Formula	Space group	Theory	Remark	Maximum zone-center phonon frequency (no LO-TO splitting) [1/cm]
TiSeTe	P6$_3$mc	rVV10	without LO-TO splitting	285
CaBeAsH	P3m1	DFT-PBEsol	without LO-TO splitting	1425